DFT results

## tetragonal Ba₂Ga₃Al₄Sn (P4̄m2, #115)
r2SCAN results
Ga–Al nearest-neighbor distance: 2.61 Å
Al–Sn nearest-neighbor distance: 2.76 Å
Ba–Al nearest-neighbor distance: 3.55 Å

## tetragonal Nb₅W₄Fe (P4/mmm, #123)
r2SCAN results
Nb–Fe nearest-neighbor distance: 2.73 Å
Nb–W nearest-neighbor distance: 2.78 Å

## rhombohedral LaNiAl₄Ge₂ (R3̄m, #166)
r2SCAN results
Ni–Al nearest-neighbor distance: 2.38 Å
Al–Ge nearest-neighbor distance: 2.57 Å
La–Ge nearest-neighbor distance: 3.07 Å

## trigonal CeMnIrO₆ (P3̄1c, #163)
r2SCAN+U results
Ir–O nearest-neighbor distance: 1.95 Å
Mn–O nearest-neighbor distance: 2.15 Å
Ce–O nearest-neighbor distance: 2.24 Å

## monoclinic Tl₂MnSb₂S₆ (C2/m, #12)
r2SCAN+rVV10 results
Mn–S nearest-neighbor distance: 2.45 Å
Sb–S nearest-neighbor distance: 2.66 Å
Tl–S nearest-neighbor distance: 3.07 Å

## triclinic Nb₂V₄W₅ (P1̄, #2)
r2SCAN results
V–W nearest-neighbor distance: 2.60 Å
Nb–V nearest-neighbor distance: 2.65 Å

## triclinic C₅H₉NO₆S (P1̄, #2)
r2SCAN+rVV10 results
H–O nearest-neighbor distance: 1.02 Å
H–N nearest-neighbor distance: 1.03 Å
C–H nearest-neighbor distance: 1.09 Å
C–O nearest-neighbor distance: 1.22 Å
H–S nearest-neighbor distance: 1.35 Å

## monoclinic TlInZrSe₃ (P2₁/m, #11)
r2SCAN+rVV10 results
Zr–Se nearest-neighbor distance: 2.62 Å
In–Se nearest-neighbor distance: 2.82 Å
Tl–Se nearest-neighbor distance: 3.28 Å

## orthorhombic CeAg₂S₃ (Cmmm, #65)
r2SCAN results
Ag–S nearest-neighbor distance: 2.58 Å
Ce–S nearest-neighbor distance: 2.75 Å

## tetragonal Ni₄BP (P4/mmm, #123)
r2SCAN results
Ni–B nearest-neighbor distance: 2.12 Å
Ni–P nearest-neighbor distance: 2.22 Å

## monoclinic RbAgHfS₃ (P2₁/m, #11)
r2SCAN results
Ag–S nearest-neighbor distance: 2.48 Å
Hf–S nearest-neighbor distance: 2.50 Å
Rb–S nearest-neighbor distance: 3.33 Å

## hexagonal Y₃Mg₃PdGa₂ (P6̄2m, #189)
r2SCAN results
Mg–Pd nearest-neighbor distance: 2.78 Å
Mg–Ga nearest-neighbor distance: 2.85 Å
Y–Pd nearest-neighbor distance: 3.04 Å

## tetragonal YPd₂Pt (P4/mmm, #123)
r2SCAN results
Pd–Pt nearest-neighbor distance: 2.89 Å
Y–Pd nearest-neighbor distance: 2.89 Å

## MgPt3Si2 (C2/m)
r2SCAN results
Pt–Si nearest-neighbor distance: 2.30 Å
Mg–Pt nearest-neighbor distance: 2.87 Å

## orthorhombic SrPt₃Ge (Cmcm, #63)
r2SCAN results
Pt–Ge nearest-neighbor distance: 2.37 Å
Sr–Pt nearest-neighbor distance: 3.05 Å

## CaSc5 (Cm)
r2SCAN results
nearest-neighbour Sc–Sc distance: 3.18 Å
Ca–Sc nearest-neighbor distance: 3.30 Å

## triclinic C₁₄H₂₈CoN₂O₁₆P₄ (P1̄, #2)
r2SCAN+rVV10 results
H–O nearest-neighbor distance: 0.97 Å
N–H nearest-neighbor distance: 1.03 Å
H–C nearest-neighbor distance: 1.08 Å
nearest-neighbour C–C distance: 1.39 Å
P–O nearest-neighbor distance: 1.50 Å
Co–O nearest-neighbor distance: 2.06 Å

## hexagonal ScMn₆P₄ (P6̄m2, #187)
r2SCAN results
Mn–P nearest-neighbor distance: 2.31 Å
Sc–P nearest-neighbor distance: 2.75 Å

## monoclinic SrRuSi₂ (P2₁/m, #11)
r2SCAN results
Ru–Si nearest-neighbor distance: 2.36 Å
Sr–Si nearest-neighbor distance: 3.10 Å

## cubic Yb₃SbBr₃ (Pm3̄m, #221)
r2SCAN+rVV10 results
Yb–Br nearest-neighbor distance: 2.99 Å
Yb–Sb nearest-neighbor distance: 2.99 Å

## tetragonal Sc₅MgNi₄ (P4/mmm, #123)
r2SCAN results
Sc–Ni nearest-neighbor distance: 2.69 Å
nearest-neighbour Mg–Mg distance: 3.15 Å

## tetragonal Na₄USe₅ (I4/m, #87)
r2SCAN+rVV10 results
U–Se nearest-neighbor distance: 2.65 Å
Na–Se nearest-neighbor distance: 2.88 Å

## Pd8Sb2P (C2/m)
r2SCAN results
Pd–P nearest-neighbor distance: 2.31 Å
Pd–Sb nearest-neighbor distance: 2.65 Å

## Mo3P2 (Pnma)
r2SCAN results
Mo–P nearest-neighbor distance: 2.37 Å